* orthorhombic ScMn2Ni3Sb3 (Imm2, no. 44): r2SCAN meta-GGA total magnetic moment per formula unit 8.12 μB
* trigonal EuTc2O8 (P-3m1, no. 164): r2SCAN+rVV10 total magnetic moment per formula unit 7.00 μB